First-principles data

According to PBEsol+DMFT, a two-dimensional (2D) nanosheet of monoclinic PtSnV2Se8 in C2/m (layer number N = 1) has an electronic specific-heat coefficient γ of 54.10 mJ/(mol K²). According to r²SCAN, tetragonal HfCuSi in P4/nmm has an energy above the hull (EAH) of 0.0 meV atom⁻¹, a cohesive energy (E_coh) of 5.62 eV per atom, an electronic DOS g(EF) of 0.31 per eV per atom, a bare Sommerfeld coefficient of 2.19 mJ/(mol K²), a ρ of 9.89 g/cm3 and a formation energy E_f calculated with spin–orbit coupling (SOC) of -0.643 eV per atom. According to r²SCAN, orthorhombic Mn3Pd2Pt3 in Cmmm has an energy above the hull (EAH) of 14 meV atom⁻¹, a cohesive energy (E_coh) of 4.94 eV per atom, an electronic DOS g(EF) of 0.46 per eV per atom, a bare Sommerfeld coefficient of 8.72 mJ/(mol K²), a ρ of 13.46 g/cm3 and a formation energy E_f calculated with spin–orbit coupling (SOC) of -0.559 eV per atom. According to r2SCAN+rVV10, glassy (Al0.5Bi0.5)2O3 (remark: a learned potential made the glass) has a vibrational entropy at room temperature of 2.60 k_B per atom and a zero point energy EZP of 69.6 meV atom⁻¹. At the r²SCAN level, cubic Mo3Zn2N in P4132 shows an isochoric heat capacity CV at T = 50 K of 29.4 J/(mol K), an isochoric heat capacity CV at T = 100 K of 78.0 J/(mol K), an isochoric heat capacity CV at T = 200 K of 117.0 J/(mol K), an isochoric heat capacity CV at T = 298 K of 132.0 J/(mol K), an isochoric heat capacity CV at T = 600 K of 144.6 J/(mol K) and an isochoric heat capacity CV at T = 1000 K of 147.6 J/(mol K). At the r²SCAN level, monoclinic Sc4SiSeS2 in P2/m shows an energy above the hull (EAH) of 24 meV atom⁻¹, a cohesive energy (E_coh) of 5.39 eV per atom, an electronic DOS g(EF) of 0.36 per eV per atom, a bare Sommerfeld coefficient of 6.80 mJ/(mol K²) and a ρ of 3.81 g/cm3. According to r²SCAN, tetragonal TiFe2Pt9 in P4/mmm has an energy above the hull (EAH) of 0.0 meV atom⁻¹, a cohesive energy (E_coh) of 5.95 eV per atom, an electronic DOS g(EF) of 0.60 per eV per atom, a bare Sommerfeld coefficient of 17.0 mJ/(mol K²), a ρ of 17.93 g/cm3 and a formation energy E_f calculated with spin–orbit coupling (SOC) of -0.500 eV per atom. At the r²SCAN level, CsCl-type GdCu shows an energy above the hull (EAH) of 22 meV atom⁻¹, a cohesive energy (E_coh) of 4.12 eV per atom, an electronic DOS g(EF) of 0.51 per eV per atom, a bare Sommerfeld coefficient of 2.40 mJ/(mol K²) and a ρ of 8.63 g/cm3. According to PBEsol+DMFT, orthorhombic Ta5Fe in Cmmm has an electronic specific-heat coefficient γ of 14.202 mJ/(mol K²). At the PBEsol+DMFT level, 3R-NbS2 in R3m shows an electronic specific-heat coefficient γ of 7.419 mJ/(mol K²). Experiment gives NbS2 (phase not stated) a Sommerfeld coefficient of 10.71 mJ/(mol K²). According to PBEsol+DMFT, orthorhombic CuAg3O4 in Fmmm (remark: doubtful: the run may have ended in a false, metastable or unconverged electronic or spin state) has an electronic specific-heat coefficient γ of 11.544 mJ/(mol K²). According to r2SCAN+rVV10, Ag2ScTe3 in C2/m has an energy above the hull (EAH) of 54 meV atom⁻¹, a cohesive energy (E_coh) of 3.60 eV per atom, an electronic DOS g(EF) of 0.40 per eV per atom, a bare Sommerfeld coefficient of 5.64 mJ/(mol K²), a ρ of 6.50 g/cm3 and a formation energy E_f calculated with spin–orbit coupling (SOC) of -0.588 eV per atom. According to r²SCAN, orthorhombic TaFeGe in Pnma has an isochoric heat capacity CV at T = 50 K of 18.3 J/(mol K), an isochoric heat capacity CV at T = 100 K of 43.5 J/(mol K), an isochoric heat capacity CV at T = 200 K of 63.6 J/(mol K), an isochoric heat capacity CV at T = 298 K of 69.3 J/(mol K), an isochoric heat capacity CV at T = 600 K of 73.5 J/(mol K) and an isochoric heat capacity CV at T = 1000 K of 74.4 J/(mol K). At the r²SCAN level, orthorhombic La2ZrS5 in Pnma shows an isochoric heat capacity CV at T = 50 K of 46.4 J/(mol K), an isochoric heat capacity CV at T = 100 K of 111.2 J/(mol K), an isochoric heat capacity CV at T = 200 K of 167.2 J/(mol K), an isochoric heat capacity CV at T = 298 K of 184.0 J/(mol K), an isochoric heat capacity CV at T = 600 K of 195.2 J/(mol K) and an isochoric heat capacity CV at T = 1000 K of 198.4 J/(mol K). At the r2SCAN+rVV10 level, glassy germanium-selenium (38 at.% Ge and 62 at.% Se) (remark: a learned potential made the glass) shows a vibrational entropy at room temperature of 4.76 k_B per atom and a zero point energy EZP of 27.9 meV atom⁻¹. At the r²SCAN level, tetragonal HfCoAs2 in P4/nmm shows an energy above the hull (EAH) of 89 meV atom⁻¹, a cohesive energy (E_coh) of 4.82 eV per atom, an electronic DOS g(EF) of 0.31 per eV per atom, a bare Sommerfeld coefficient of 2.92 mJ/(mol K²), a ρ of 10.08 g/cm3 and a formation energy E_f calculated with spin–orbit coupling (SOC) of -0.607 eV per atom.